We ran r²SCAN+U on Na₂NiV₂O₄F₆·2H₂O [P2₁/c, no. 14] and found that its average on-site harmonic force constant for sodium is 57 N/m, its average on-site harmonic force constant for nickel is 199 N/m, its average on-site harmonic force constant for vanadium is 708 N/m, its average on-site harmonic force constant for oxygen is 388 N/m, its average on-site harmonic force constant for hydrogen is 277 N/m and its average on-site harmonic force constant for fluorine is 126 N/m. We ran r²SCAN+rVV10 on B8 MgTe and found that its average on-site harmonic force constant for magnesium is 51 N/m and its average on-site harmonic force constant for tellurium is 82 N/m. When MgAlCrO4 [Imma] is calculated with r²SCAN+U, the average on-site harmonic force constant for magnesium is 214 N/m, the average on-site harmonic force constant for aluminum is 308 N/m, the average on-site harmonic force constant for chromium is 412 N/m and the average on-site harmonic force constant for oxygen is 261 N/m. We ran DFT (r2SCAN) on Cu₂Cr₃GeS₈ [R3̄m, no. 166] and found that its average on-site harmonic force constant for copper is 87 N/m, its average on-site harmonic force constant for chromium is 182 N/m, its average on-site harmonic force constant for germanium is 126 N/m and its average on-site harmonic force constant for sulfur is 152 N/m. We ran DFT (r2SCAN) on MgF₂ [I4₁/amd, no. 141] and found that its average on-site harmonic force constant for magnesium is 204 N/m and its average on-site harmonic force constant for fluorine is 129 N/m. When CuSbF₇ [Imma, no. 74] is calculated with DFT (r2SCAN), the average on-site harmonic force constant for copper is 226 N/m, the average on-site harmonic force constant for antimony is 800 N/m and the average on-site harmonic force constant for fluorine is 157 N/m. We ran DFT (r2SCAN) on Sr(OH)₂ [Pnma, no. 62] and found that its average on-site harmonic force constant for strontium is 128 N/m, its average on-site harmonic force constant for oxygen is 324 N/m and its average on-site harmonic force constant for hydrogen is 273 N/m. When La2CuAlS5 [Cmc21] is calculated with DFT (r2SCAN), the average on-site harmonic force constant for lanthanum is 121 N/m, the average on-site harmonic force constant for copper is 87 N/m, the average on-site harmonic force constant for aluminum is 143 N/m and the average on-site harmonic force constant for sulfur is 117 N/m. When Ga₂TeS₄ [I4/m, no. 87] is calculated with r²SCAN+rVV10, the average on-site harmonic force constant for gallium is 182 N/m, the average on-site harmonic force constant for tellurium is 89 N/m and the average on-site harmonic force constant for sulfur is 139 N/m. We ran DFT (r2SCAN) on ZnGeF6 [P-31c] and found that its average on-site harmonic force constant for zinc is 162 N/m, its average on-site harmonic force constant for germanium is 586 N/m and its average on-site harmonic force constant for fluorine is 162 N/m. When Ca₂Ga₂O₅ [Ima2, no. 46] is calculated with DFT (r2SCAN), the average on-site harmonic force constant for calcium is 137 N/m, the average on-site harmonic force constant for gallium is 324 N/m and the average on-site harmonic force constant for oxygen is 198 N/m. When KHoMo₂O₈ [Pbcn, no. 60] is calculated with DFT (r2SCAN), the average on-site harmonic force constant for potassium is 34 N/m, the average on-site harmonic force constant for holmium is 211 N/m, the average on-site harmonic force constant for molybdenum is 914 N/m and the average on-site harmonic force constant for oxygen is 257 N/m. When BaGaAlSe₄ [P4/nbm, no. 125] is calculated with r²SCAN+rVV10, the average on-site harmonic force constant for barium is 61 N/m, the average on-site harmonic force constant for gallium is 159 N/m, the average on-site harmonic force constant for aluminum is 180 N/m and the average on-site harmonic force constant for selenium is 118 N/m. We ran DFT (r2SCAN) on Pd(SeO₃)₂ [P2₁/c, no. 14] and found that its average on-site harmonic force constant for palladium is 624 N/m, its average on-site harmonic force constant for selenium is 463 N/m and its average on-site harmonic force constant for oxygen is 246 N/m. When ordered ZrSe₀.₅S₁.₅ [C2/m, no. 12] is calculated with r²SCAN+rVV10, the average on-site harmonic force constant for zirconium is 166 N/m, the average on-site harmonic force constant for selenium is 118 N/m and the average on-site harmonic force constant for sulfur is 125 N/m. When KCdAs [P4/nmm, no. 129] is calculated with r²SCAN+rVV10, the average on-site harmonic force constant for potassium is 33 N/m, the average on-site harmonic force constant for cadmium is 68 N/m and the average on-site harmonic force constant for arsenic is 82 N/m. We ran DFT (r2SCAN) on SrZn2WN4 [I-42m] and found that its average on-site harmonic force constant for strontium is 134 N/m, its average on-site harmonic force constant for zinc is 116 N/m, its average on-site harmonic force constant for tungsten is 767 N/m and its average on-site harmonic force constant for nitrogen is 252 N/m. We ran DFT (r2SCAN) on HfS2 [Fd-3m] and found that its average on-site harmonic force constant for hafnium is 182 N/m and its average on-site harmonic force constant for sulfur is 135 N/m. We ran r²SCAN+rVV10 on Ca2InAlSe5 [Cmc21] and found that its average on-site harmonic force constant for calcium is 55 N/m, its average on-site harmonic force constant for indium is 107 N/m, its average on-site harmonic force constant for aluminum is 178 N/m and its average on-site harmonic force constant for selenium is 103 N/m. When AlCrGeO₆ [P4₂nm, no. 102] is calculated with r²SCAN+U, the average on-site harmonic force constant for aluminum is 278 N/m, the average on-site harmonic force constant for chromium is 414 N/m, the average on-site harmonic force constant for germanium is 346 N/m and the average on-site harmonic force constant for oxygen is 263 N/m. When Cs₂BeSe₂ [Cmmm, no. 65] is calculated with r²SCAN+rVV10, the average on-site harmonic force constant for cesium is 24 N/m, the average on-site harmonic force constant for beryllium is 176 N/m and the average on-site harmonic force constant for selenium is 101 N/m. We ran r²SCAN+rVV10 on SrThP2S8 [P42/mbc] and found that its average on-site harmonic force constant for strontium is 63 N/m, its average on-site harmonic force constant for thorium is 180 N/m, its average on-site harmonic force constant for phosphorus is 385 N/m and its average on-site harmonic force constant for sulfur is 151 N/m. When C₇H₇CaNO₆ [C2/c, no. 15] is calculated with r²SCAN+rVV10, the average on-site harmonic force constant for calcium is 150 N/m, the average on-site harmonic force constant for carbon is 814 N/m, the average on-site harmonic force constant for oxygen is 456 N/m, the average on-site harmonic force constant for nitrogen is 624 N/m and the average on-site harmonic force constant for hydrogen is 249 N/m. We ran r²SCAN+rVV10 on Ca2Sb [I4/mmm] and found that its average on-site harmonic force constant for calcium is 60 N/m and its average on-site harmonic force constant for antimony is 70 N/m.